Simulation summary

Task: estimate the PBEsol result for BaLaNiAsO6 (space group Cm).
Answer: electron effective mass m* 2.40 m_0

Q: What does r2SCAN+rVV10 give for triclinic C12H21ClN2O (space group P-1)?
A: The electron effective mass m* is 14.00 m_0.

Q: What does r2SCAN give for tetragonal Al2CO (space group I-42d)?
A: The electron effective mass m* is 0.39 m_0.

Task: estimate the HSE06+D3 result for monoclinic C6H4N2O (space group P2_1/c) (under 1 GPa pressure) (remark: doubtful).
Answer: electron effective mass m* 4.31 m_0

Q: What does rVV10 give for orthorhombic Br4ClI3 (space group Imm2)?
A: The electron effective mass m* is 1.01 m_0.

Task: estimate the PBEsol result for Ca2MgTe3 (space group P-3m1).
Answer: electron effective mass m* 0.37 m_0

Q: What does r2SCAN give for trigonal CdPbSe4Zn2 (space group P3m1)?
A: The electron effective mass m* is 0.75 m_0.

Task: estimate the r2SCAN result for NdN (space group Fm-3m).
Answer: electron effective mass m* 0.11 m_0